Calculations on HfInTiZn2 in Amm2, #38 with r²SCAN yield a field gradient Vzz (Hf) of -22.3 ×10²¹ V/m², a field gradient's asymmetry (Hf) of 0.29, a quadrupole coupling size (Hf) of 1814 MHz, a highest NQR line (Hf) of 385 MHz, a field gradient Vzz (Ti) of -3.98 ×10²¹ V/m² and a field gradient's asymmetry (Ti) of 0.57.

Calculations on C13H6Br2ClN2O3Re in P-1, #2 with r2SCAN+rVV10 yield a field gradient Vzz (Re) of 12.1 ×10²¹ V/m², a field gradient's asymmetry (Re) of 0.53, a quadrupole coupling size (Re) of 569 MHz, a highest NQR line (Re) of 163 MHz, a field gradient Vzz (Cl) of 13.1 ×10²¹ V/m² and a field gradient's asymmetry (Cl) of 0.09.

Calculations on CaAg2SiTe4 in I222 with r2SCAN+rVV10 yield a field gradient Vzz (Ag) of -11.5 ×10²¹ V/m², a field gradient's asymmetry (Ag) of 0.73, a field gradient Vzz (Ca) of -1.93 ×10²¹ V/m², a field gradient's asymmetry (Ca) of 0.00, a quadrupole coupling size (Ca) of 1.90 MHz and a highest NQR line (Ca) of 0.408 MHz.

With r²SCAN, we obtain for Cd2Li3O6Pt in C2/m, #12 a field gradient Vzz (Cd) of 4.97 ×10²¹ V/m² and a field gradient's asymmetry (Cd) of 0.23.

With r2SCAN+U+rVV10, we obtain for β-titanium(III) chloride a field gradient Vzz (Ti) of -9.81 ×10²¹ V/m², a field gradient's asymmetry (Ti) of 0.00, a quadrupole coupling size (Ti) of 58.6 MHz, a highest NQR line (Ti) of 12.6 MHz, a field gradient Vzz (Cl) of -6.96 ×10²¹ V/m² and a field gradient's asymmetry (Cl) of 0.28.

With r²SCAN, we obtain for Ag3AuSn4Sr2 in P-4m2, #115 a field gradient Vzz (Sr) of 1.57 ×10²¹ V/m², a field gradient's asymmetry (Sr) of 0.08, a quadrupole coupling size (Sr) of 11.6 MHz and a highest NQR line (Sr) of 1.93 MHz.

With r²SCAN, we obtain for AlLa2Zn3 in Imm2, #44 a field gradient Vzz (Al) of 1.71 ×10²¹ V/m², a field gradient's asymmetry (Al) of 0.51, a quadrupole coupling size (Al) of 6.06 MHz and a highest NQR line (Al) of 1.74 MHz.

Calculations on Li2Sr3Tl in P-3m1, #164 with r²SCAN yield a field gradient Vzz (Tl) of 5.25 ×10²¹ V/m² and a field gradient's asymmetry (Tl) of 0.00.

Calculations on K2MnS4Ti in Fddd, #70 with r2SCAN+rVV10 yield a field gradient Vzz (K) of 1.27 ×10²¹ V/m², a field gradient's asymmetry (K) of 0.29, a quadrupole coupling size (K) of 1.85 MHz, a highest NQR line (K) of 0.938 MHz, a field gradient Vzz (Mn) of -3.96 ×10²¹ V/m² and a field gradient's asymmetry (Mn) of 0.44.

Calculations on Au8Pd2Sc in C2/m, #12 with r²SCAN yield a field gradient Vzz (Sc) of 0.46 ×10²¹ V/m², a field gradient's asymmetry (Sc) of 0.79, a quadrupole coupling size (Sc) of 2.43 MHz, a highest NQR line (Sc) of 0.487 MHz, a field gradient Vzz (Pd) of 0.69 ×10²¹ V/m² and a field gradient's asymmetry (Pd) of 0.28.

With r2SCAN+rVV10, we obtain for Ba2ScSe6Ta in R-3m, #166 a field gradient Vzz (Sc) of -1.03 ×10²¹ V/m², a field gradient's asymmetry (Sc) of 0.00, a quadrupole coupling size (Sc) of 5.48 MHz and a highest NQR line (Sc) of 1.17 MHz.

With r2SCAN+rVV10, we obtain for AgBaS6Sn2 in C2/c, #15 a field gradient Vzz (Ag) of -3.08 ×10²¹ V/m², a field gradient's asymmetry (Ag) of 0.32, a field gradient Vzz (Ba) of -6.20 ×10²¹ V/m², a field gradient's asymmetry (Ba) of 0.49, a quadrupole coupling size (Ba) of 35.4 MHz and a highest NQR line (Ba) of 18.4 MHz.

Calculations on CN3S3Sc8 in R-3m, #166 with r²SCAN yield a field gradient Vzz (S) of -2.05 ×10²¹ V/m², a field gradient's asymmetry (S) of 0.51, a quadrupole coupling size (S) of 3.45 MHz and a highest NQR line (S) of 1.80 MHz.

With r²SCAN, we obtain for AlSb2Sc6 in P-62m, #189 a field gradient Vzz (Al) of -2.52 ×10²¹ V/m², a field gradient's asymmetry (Al) of 0.00, a quadrupole coupling size (Al) of 8.95 MHz, a highest NQR line (Al) of 2.68 MHz, a field gradient Vzz (Sb) of 2.75 ×10²¹ V/m² and a field gradient's asymmetry (Sb) of 0.00.

Calculations on BaIn3Sn in Cmcm, #63 with r²SCAN yield a field gradient Vzz (Ba) of 1.49 ×10²¹ V/m², a field gradient's asymmetry (Ba) of 0.17, a quadrupole coupling size (Ba) of 8.52 MHz, a highest NQR line (Ba) of 4.28 MHz, a field gradient Vzz (Sn) of 2.27 ×10²¹ V/m² and a field gradient's asymmetry (Sn) of 0.59.

Calculations on Cu2SnZr2 in P4/mbm, #127 with r²SCAN yield a field gradient Vzz (Zr) of -10.2 ×10²¹ V/m², a field gradient's asymmetry (Zr) of 0.44, a quadrupole coupling size (Zr) of 43.3 MHz, a highest NQR line (Zr) of 12.6 MHz, a field gradient Vzz (Cu) of 4.34 ×10²¹ V/m² and a field gradient's asymmetry (Cu) of 0.92.